Calculated properties

| crystal | symmetry | system | functional | remark | result | experimental value |
|---|---|---|---|---|---|---|
| Co2PdZn8 | Immm, No. 71 | - | r2SCAN + spin-orbit coupling | - | Co orbital moment for magnetization along the b axis 0.073 Bohr magnetons | - |
| CoIrPd | Pmmn, No. 59 | - | r²SCAN | - | CIE 1976 lightness 87; CIELAB a* (+ red, − green) 1; CIE b* 1; CIELAB chroma C* 1 | - |
| MgTi2Cr | P4/mmm | on the lattice of MgTi2Mo | N12 | - | lowest zone-center optical phonon frequency (negative if imaginary) 101.9 cm^-1 | - |
| Rb2HgPu3O12 | P-1, No. 2 | - | r2SCAN+U | - | volume per atom 18 A^3/atom | - |
| Pd2ZnAl3 | P4/mmm, No. 123 | - | r²SCAN | - | EFG tensor eigenvalue V_zz for Pd -2.60 ×10²¹ V/m²; asymmetry parameter of the electric field gradient at Pd 0.00; size of the Pd NMR quadrupolar coupling C_Q 41.5 MHz; highest nuclear quadrupole resonance frequency of palladium 12.4 MHz; EFG tensor eigenvalue V_zz for Zn -3.58 ×10²¹ V/m²; asymmetry parameter of the electric field gradient at Zn 0.00 | - |
| ScFeRhSi2 | I-4m2, No. 119 | - | r²SCAN | - | EFG tensor eigenvalue V_zz for Sc -2.04 ×10²¹ V/m²; asymmetry parameter of the electric field gradient at Sc 0.04; size of the Sc NMR quadrupolar coupling C_Q 10.9 MHz; highest nuclear quadrupole resonance frequency of scandium 2.33 MHz; EFG tensor eigenvalue V_zz for Fe 3.07 ×10²¹ V/m²; asymmetry parameter of the electric field gradient at Fe 0.09 | - |
| Ruddlesden-Popper Sr3Cr2O7 | I4/mmm, No. 139 | - | r2SCAN+U | - | mass density 5.41 g/cm³ | - |
| HfSiO4 | I41/amd | Ti on Hf's site next to a vacancy of Hf | r²SCAN | the host may rearrange around Ti_Hf–v_Hf(+1); the host may rearrange around v_Hf(+1) | association energy (> 0 is attractive) for (Ti(Hf)–V(Hf))^+1 from Ti(Hf)^0 + V(Hf)^+1 0.62 eV | - |
| In5Sn | Cmmm, No. 65 | - | HSE | - | calculated band gap E_g 0.0 eV | - |
| La2Ga3Ge4 | Cmce | - | r²SCAN | - | CIE 1976 lightness 84; CIELAB a* (+ red, − green) 0.00; CIE b* 0.00; CIELAB chroma C* 0.00 | - |
| Sr3PdSn3Ge2 | P-62m, No. 189 | - | r²SCAN | - | plasma frequency ω_p 3.87 eV; rms Fermi velocity ⟨v_F²⟩^(1/2) 6.43 ×10⁵ m/s; resistivity–mean free path product (ρλ) 22.7 ×10⁻¹⁶ Ω m²; lowest free-carrier plasma energy 3.33 eV; largest principal plasma frequency 4.12 eV; ρλ along the most favorable axis 20.6 ×10⁻¹⁶ Ω m² | - |
| Ge-doped ZnO glass (20 cation % Ge) | - | - | r2SCAN+rVV10 | a learned potential made the glass | Cahill–Pohl κ_min at 300 K 0.91 W/m-K; Cahill-Pohl minimum thermal conductivity at high temperature 1.0 W/m-K; speed of sound (longitudinal) 4.92 km/s; shear sound velocity 2.43 km/s | - |
| SrNi3Ga2 | P6/mmm, No. 191 | - | r²SCAN | - | shortest Ni–Ga distance 2.43 Å; shortest Sr–Ga distance 3.10 Å | - |
| LaTiTeO6 | P-31c | - | r²SCAN | - | Ti spin moment magnitude (with SOC) 0.20 Bohr magnetons | - |
| vacancy-ordered double perovskite cesium hexachlorotellurate(IV) | - | - | r2SCAN+rVV10 | - | energy above the ground-state hull 0.0 meV atom⁻¹; crystal binding energy relative to isolated atoms 2.94 eV per atom; mass density 3.61 g/cm³; ΔE_f with SOC -1.608 eV per atom | density = 3.501 g/cm³ (K2PtCl6 type, 298 K, pycnometry in toluene) |
| TiFe3C | Pm-3m, No. 221 | - | r²SCAN | - | CIE 1976 lightness 78; CIELAB a* (+ red, − green) 0.00; CIE b* -2; CIELAB chroma C* 2 | - |
| ordered Ba2Zn0.5Cd0.5 | P2/m, No. 10 | - | r2SCAN+D3(BJ) | - | volume per atom 44 A^3/atom | - |
| ScMg4Zr2 | I4/mmm, No. 139 | - | r²SCAN | - | calculated band gap E_g 0.0 eV | - |
| KLiBe2Cl6 | R-3, No. 148 | - | r2SCAN+rVV10 shifted to the HSE06 gap | - | optical absorption edge at 1 μm⁻¹ (direct transitions only) 7.34 eV; calculated absorption onset relative to the band gap 0.07 eV; optical absorption edge at 10 μm⁻¹ (direct transitions only) 7.76 eV; direct absorption coefficient at 589 nm 0.00 per μm; ideal solar cell efficiency η (thickness L = 0.5 μm, direct absorption) 0.0 % | - |
| Cu6NbVSe8 | P-42m, No. 111 | - | GW (G₀W₀@r2SCAN) | - | spectral weight of the quasiparticle peak at the VBM 0.71; QP renormalization factor Z_CBM 0.68; calculated band gap including spin-orbit coupling 1.63 eV | - |
| NbRu6Al5 | Immm, No. 71 | - | r²SCAN | - | a-axis plasma energy 4.6 eV; ħω_p,b 4.4 eV; c-axis plasma frequency 3.5 eV | - |
| Li3Ni2H7 | I4/mmm, No. 139 | - | r²SCAN | - | ρλ figure of merit along the worst transport axis 191 ×10⁻¹⁶ Ω m² | - |
| Sr3V(BO3)3 | R-3, No. 148 | at 600 kelvin | r2SCAN+U | - | lattice thermal conductivity κ_L of an individual 100 nm crystallite along the a axis 1.2 W/m-K; lattice contribution to the thermal conductivity along b within one grain of size 100 nm 1.2 W/m-K; lattice thermal conductivity κ_L of an individual 100 nm crystallite along the c axis 1.8 W/m-K | - |
| Ba3Sb2O | Pbam, No. 55 | p-type carriers | r2SCAN + spin-orbit coupling | The undoped crystal's own electrons and holes change the coefficient by 10 μV/K or more up to 10¹⁸ per cm³ at 600 K and up to 10¹⁹ at 900 K, and the second set's often at heavier doping and lower temperature too. Those values, of which some even have their sign reversed, hang on the gap, and on giving electrons and holes the same relaxation time. r2SCAN usually makes a gap too narrow. HSE06 gives these bands a gap of 0.90 eV | S at carrier concentration 1e+18 cm⁻³ and T = 300 K 538 uV/K; S at carrier concentration 1e+19 cm⁻³ and T = 300 K 344 uV/K; S at carrier concentration 1e+20 cm⁻³ and T = 300 K 173 uV/K; S at carrier concentration 1e+21 cm⁻³ and T = 300 K 40 uV/K | - |
| HfSnS3 | Pnma, No. 62 | p-type carriers | r2SCAN + spin-orbit coupling | The undoped crystal's own electrons and holes change the coefficient by 10 μV/K or more up to 10¹⁸ per cm³ at 900 K, and the second set's often at heavier doping and lower temperature too. Those values hang on the gap, and on giving electrons and holes the same relaxation time. r2SCAN usually makes a gap too narrow. HSE06 gives these bands a gap of 1.67 eV | S at carrier concentration 1e+18 cm⁻³ and T = 900 K 630 uV/K; S at carrier concentration 1e+19 cm⁻³ and T = 900 K 444 uV/K; S at carrier concentration 1e+20 cm⁻³ and T = 900 K 250 uV/K; S at carrier concentration 1e+21 cm⁻³ and T = 900 K 85 uV/K | - |
| P63/mmc Nb2AlC (0001)/Pmc21 AlGaN2 (100) [wurtzite (11-20)] junction | - | - | r2SCAN+rVV10 | this method failed a lab check: work of separation | work per unit area to separate the interface into two free surfaces 3.31 J m⁻² | - |
| Cs2PdHg2Cl8 | C2/m | on the lattice of Rb2PdHg2Cl8 | SCAN+rVV10 | - | conduction-band effective mass 1.86 m_e | - |
| Ba2HgTaO6 | Fm-3m, No. 225 | - | r²SCAN | - | volume per atom 15 A^3/atom | - |
| ordered In0.75Al0.25N | Cm, No. 8 | - | r2SCANh | - | calculated E_g^dir 1.37 eV; calculated band gap including spin-orbit coupling 1.38 eV; mass density 6.31 g/cm³; decomposition energy ΔE_d (compound minus competing phases) 70 meV atom⁻¹ | - |
| Ba3Nb2O7 | I4/mmm, No. 139 | - | r²SCAN | - | wavelength of the dip in R(λ) 570 nm; reflectance at the dip minimum 1 % | - |
| CaMg2Ga10 | Fmmm, No. 69 | - | r²SCAN | - | imaginary part of the interband dielectric function at 0.5 eV 153; imaginary part of the interband dielectric function at 0.75 eV 96; imaginary part of the interband dielectric function at 1 eV 61; imaginary part of the interband dielectric function at 1.25 eV 50; imaginary part of the interband dielectric function at 1.5 eV 42; imaginary part of the interband dielectric function at 2 eV 31 | - |
| hexagonal BaZrSe3 | P63/mmc | electrons | HSE06 + spin-orbit coupling | - | S at carrier concentration 1e+18 cm⁻³ and T = 600 K 5 uV/K; S at carrier concentration 1e+19 cm⁻³ and T = 600 K -48 uV/K; S at carrier concentration 1e+20 cm⁻³ and T = 600 K -101 uV/K | - |